DFT results

r²SCAN gives Ag2In8As7Te3 (space group C2) a volume of the unit cell (40 atoms) of 1195 Å³.

GGA-PBEsol predicts that hexagonal Ti$_{4}$In$_{3}$ (space group P6/mmm, #191) has a volume of the unit cell (Z = 1) of 129.8 Å³.

PBE+U predicts that monoclinic Fe$_{2}$Ti$_{2}$O$_{7}$ (space group C2/m, #12) has a volume of the unit cell (Z = 2) of 278.1 Å³.

r²SCAN gives orthorhombic MoIrGeSi (space group Cmmm, #65) a volume of the unit cell of 223.0 Å³ and a number of formula units Z of 4.

BLYP gives hexagonal Ti$_{2}$Ga (space group P6$_{3}$/mmc, #194) a volume of the unit cell (Z = 2) of 100.5 Å³ and a volume per atom of 16.75 Å³.

SevenNet-l3i5+D3(BJ) (machine-learned potential) predicts that LaYSc2O6 (space group R32) has a volume of the unit cell (hexagonal axes, 30 atoms) of 387.8 Å³.

DFT-LDA gives tetragonal MoPtZn (space group P4mm, #99) a volume of the unit cell of 84.43 Å³ and a number of atoms in the cell of 6.

r²SCAN gives cubic perovskite strontium hafnium oxide a volume of the unit cell of 69.21 Å³ and a number of atoms in the cell of 5.

r²SCAN gives monoclinic ScZrAu$_{2}$ (space group Pm, #6) a volume of the unit cell (4 atoms) of 80.80 Å³ and a volume per atom of 20.20 Å³.

r2SCAN+D4 gives triclinic HgTaBr$_{7}$ (space group P1, #1) a volume of the unit cell of 307.8 Å³ and a number of formula units Z of 1.

r²SCAN gives triclinic Mo$_{6}$Ga$_{31}$ (space group P-1, #2) a volume of the unit cell (74 atoms) of 1282 Å³.

r²SCAN predicts that monoclinic Ce$_{4}$Ge$_{5}$Si$_{2}$ (space group Cm, #8) has a volume of the unit cell of 506.4 Å³ and a number of atoms in the cell of 22.

HSE06+D3 predicts that SmInS3 (space group Pmc21) has a volume of the unit cell of 222.8 Å³ and a number of atoms in the cell of 10.

BLYP gives tetragonal ordered Sc$_{0.25}$In$_{0.25}$Al$_{0.5}$N (space group P-4m2, #115) a volume of the unit cell (8 atoms) of 105.5 Å³ and a volume per atom of 13.18 Å³.

DFT-LDA predicts that CaLaPdAu (space group F-43m) has a volume of the unit cell of 360.5 Å³, a number of atoms in the cell of 16 and a volume per atom of 22.53 Å³.

GGA-PBE gives tetragonal Al$_{3}$In$_{2}$Ga$_{3}$N$_{8}$ (space group P-4, #81) a volume of the unit cell of 196.7 Å³ and a number of formula units Z of 1.